Calculated properties

Compound, Symmetry, Theory, Formation energy per atom [eV/atom]
tetragonal SrMn2C2, I4/mmm, DFT (r2SCAN), -0.08
tetragonal CoCuAs, P4/nmm, DFT (r2SCAN), -0.04